[r2SCAN+rVV10] C17H14Cu2I2NP in P-1: bulk modulus = 10 GPa
[r2SCAN+rVV10] cubic Si(100) on rhombohedral MoS2(0001): work of separation = 0.63 J/m², shortest distance across = 2.33 Å, interface dipole = -0.21 eV
[r2SCAN + spin-orbit coupling] LaMg3Sb3 in R-3, holes (remark: The undoped crystal's own electrons and holes change the coefficient by 10 μV/K or more up to 10¹⁸ per cm³ at 900 K, and the second set's often at heavier doping and lower temperature too. Those values hang on the gap, and on giving electrons and holes the same relaxation time. r2SCAN usually makes a gap too narrow. HSE06 gives these bands a gap of 0.97 eV): Seebeck coefficient at 300 K (doping 1e+18 per cm³) = 376 μV/K, Seebeck coefficient at 300 K (doping 1e+19 per cm³) = 193 μV/K, Seebeck coefficient at 300 K (doping 1e+20 per cm³) = 81 μV/K, Seebeck coefficient at 300 K (doping 1e+21 per cm³) = 28 μV/K
[HSE06] HZO in #7, La_{Zr}-N_{O} pair, chemically ordered alloy (remark: La_Zr–N_O(+4) has rearranged away from the named sites; La_Zr–N_O(+4) may not be converged): transition level above valence band (+4/+2) = 1.29 eV, transition level below conduction band (+4/+2) = 4.29 eV
[r2SCAN] LaPdCuAl5 in Imm2: resistivity at 300 K (a) = 16 μΩ cm, resistivity at 300 K (b) = 26 μΩ cm, resistivity at 300 K (c) = 20 μΩ cm
[r2SCAN] La3AlO6 in Cmc21: density = 5.76 g/cm³, energy above competing phases = 23 meV/atom, cohesive energy = 6.87 eV/atom
[r2SCAN] GaAl3N4 in Cm: thermal expansion at 300 K (a) = 3.3 ppm/K, thermal expansion at 300 K (b) = 3.3 ppm/K, thermal expansion at 300 K (c) = 3.4 ppm/K
[r2SCAN] AlAgCu2Y4 in #166: volume = 22.4 Å³ per atom
[r2SCAN+rVV10] RbK2VSe4 in I-42m: formation energy = -1.21 eV per atom
[HSE06] YCrO4F in C2/m, (001) surface, ending in O over Cr, from the bulk band edges: surface electron affinity = 5.65 eV
[LDA] bowieite (rhodium sesquisulfide): computed band gap = 0.23 eV [experiment: band gap 0.8 eV (orthorhombic, thermal gap)]
[r2SCANh] HgMg2As2 in #73: computed least direct gap = 1.02 eV, computed band gap with spin-orbit coupling = 0.71 eV, density = 5.44 g/cm³, energy above competing phases = 92 meV/atom